C15 HfZn$_2$; r2SCAN+rVV10; E$_{coh}$ 3.65 eV per atom